First-principles data

Q: What does LDA give for CsRbCdNiF6 (F-43m, #216) (alternating spin-up and spin-down (111) planes) (remark: doubtful: it includes the strain energy of another functional's geometry)?
A: The relative energy E_rel (FM-initialized state taken as zero) is -14.93 meV per Ni atom.